Calculated properties

TiCu2Ga (P4/mmm) was studied in PET-MAD-S 1.6 (machine-learned potential), where its unit cell volume (4 atoms) equals 54.39 Å³ and its volume per atom equals 13.60 Å³.

Within PBE+D3(BJ), zirconium chloride (ZrCl4) (P2/c, no. 13) is found to have a unit-cell volume of 272.4 Å³ and a number of atoms in the cell of 10.

Ta4NbVN6 (P-6) was studied in PET-OMAD-S (machine-learned potential), where its unit-cell volume equals 131.0 Å³, its number of formula units Z equals 1 and its volume per atom equals 10.91 Å³.

Within PBEsol, the Pd-Ni-In compound PdNiIn3 (P3m1, no. 156) is found to have a unit cell volume of 92.44 Å³ and a number of formula units Z of 1.

Within HSE06, scandium gallium nitride (Sc4Ga2N) (I4/mmm, no. 139) is found to have a unit cell volume of 262.0 Å³ and a number of atoms in the cell of 14.

Within PBE, hafnium tungsten oxide (HfWO5) (Amm2, no. 38) is found to have a unit-cell volume of 202.1 Å³, a number of formula units Z of 2 and a volume per atom of 14.43 Å³.

Within PET-OMat-S (machine-learned potential), zirconium vanadium nitride (ZrV2N4) (Cmcm, no. 63) is found to have a unit-cell volume of 275.6 Å³ and a number of atoms in the cell of 28.

strontium titanium zirconium oxide (Sr3Ti2ZrO9) (P4/mmm, no. 123) was studied in PBE, where its cell volume equals 195.6 Å³ and its number of atoms in the cell equals 15.